DFT results

Within r2SCAN meta-GGA, Ba2 Mg3 Sr2 (No. 166) is found to have an E_form of 0.03 eV/atom.

Within r2SCAN meta-GGA, Rb6TeSe5 (P31m) is found to have an E_form of -1.09 eV/atom.

Within r2SCAN meta-GGA, As2 S1 Sc6 Se3 (No. 5) is found to have an E_form of -1.85 eV/atom.

Within r2SCAN+rVV10, Sb1 Sc5 Te5 (No. 12) is found to have an E_form of -1.37 eV/atom.

Within AM05, Cu2 Ni1 (No. 63) (remark: doubtful: it includes the strain energy of another functional's geometry) is found to have an E_form of 0.01 eV/atom.

Within r2SCAN meta-GGA, Y2Cu4Zn3Al (P-4m2) is found to have an E_form of -0.30 eV/atom.

Ga2 La1 Rh2 (No. 129) was studied in r2SCAN meta-GGA, where its E_form equals -0.89 eV/atom.

Cs1 H1 Se1 (No. 6) was studied in PET-OMat-S (machine-learned potential) (remark: doubtful: it includes the strain energy of another functional's geometry), where its E_form equals -0.70 eV/atom. In experiments on Cs1 H1 Se1 (Pm-3m), the formation enthalpy is -36.7 kcal/mol (298 K).

Gd1 Tl1 Zn1 (No. 194) was studied in r2SCAN meta-GGA, where its E_form equals -0.39 eV/atom.

thallium vanadium sulfide (No. 217) was studied in GGA-PBEsol, where its E_form equals -0.58 eV/atom.

Within rMS-RPBEl, RbBaSrO6I (R3) (remark: doubtful: it includes the strain energy of another functional's geometry) is found to have an E_form of -1.55 eV/atom.

Mo4 Nb1 Ti3 (No. 123) was studied in PET-OMat-S (machine-learned potential), where its E_form equals -0.05 eV/atom.